Simulation summary

Within PBEsol+DMFT at 600 K with a fixed double counting, NaY3Fe4Sn12 in Pm-3n, cubic (double counting: fixed, bands: pbesol, kelvin: 600) is found to have a magnetic ions' share of the states at the poorer edge of the gap by DMFT, taken as 0 if there is no gap or a wide band sets it of 0.00 %.